DFT results

When rhombohedral Al2Zn2MgO6 [R3m] is calculated with r2SCAN meta-GGA, the ρ is 4.410 g/cm3, the average distance from each atom to its closest neighbor is 1.917 Å, the unit-cell parameter a is 3.109 Å, the cell parameter along the c axis is 41.17 Å and the mean first-shell distance at the Al site is 1.937 Å.